Calculated properties

r2SCAN meta-GGA run on Al1 Zr3 (Pm-3n) finished: total magnetic moment per atom = 0.10 μB per atom